| compound | space group | functional | result |
|---|---|---|---|
| CsSrCO3F | P-6m2, #187 | r2SCAN | unit cell volume 123.6 Å³; number of formula units Z 1; volume per atom 17.65 Å³ |
| hafnium zirconium ruthenium nitride HfZr2RuN4 | P-6m2, #187 | HSE06 | unit cell volume (8 atoms) 90.50 Å³ |
| ZnBeTe2 | P-4m2 | r2SCAN | unit cell volume (4 atoms) 102.1 Å³; volume per atom 25.53 Å³ |
| CoAlGe | P4/nmm | vdW-DF3-opt2 | unit cell volume (Z = 2) 88.22 Å³; volume per atom 14.70 Å³ |
| potassium scandium zirconium oxide KScZr2O6 | P4/mmm, #123 | MACE-MPA-0 (machine-learned potential) | unit cell volume (Z = 1) 141.0 Å³ |
| Li2MgBr3Cl | Amm2, #38 | PBEsol | unit cell volume 309.3 Å³; number of formula units Z 2 |
| Mg2BC2 | I4/mmm, #139 | HSE12 | unit cell volume (Z = 2) 114.7 Å³ |
| Mg2PdCd2 | I4/mmm | r2SCAN | unit cell volume (Z = 2) 193.0 Å³ |
| ordered AlAs0.5P0.5 | P-4m2, #115 | MACE-MPA-0 (machine-learned potential) | unit cell volume (4 atoms) 87.77 Å³ |
| Co-Cu-Al compound Co2CuAl | C2/c, #15 | EAM (force field) | unit cell volume (16 atoms) 200.3 Å³ |
| iridium platinum boride IrPt2B3 | P-3m1, #164 | r2SCAN | unit cell volume 135.6 Å³; number of atoms in the cell 12 |
| CrCo5 | Cmmm | PET-OMat-S (machine-learned potential) | unit cell volume (Z = 2) 130.3 Å³ |
| GaAlNP | Pmm2, #25 | PBE+D3(BJ) | unit cell volume 60.56 Å³; number of formula units Z 1 |
| HgCr2Se4 | Fd-3m | PBEsol | unit cell volume 1223 Å³; number of atoms in the cell 56; volume per atom 21.84 Å³ |
| BaLaSbO5 | I4/mmm, #139 | r2SCAN | unit cell volume 538.6 Å³; number of formula units Z 4 |
| lead tin selenide PbSn3Se4 | Cmmm, #65 | SOGGA11 | unit cell volume (16 atoms) 421.4 Å³; volume per atom 26.34 Å³ |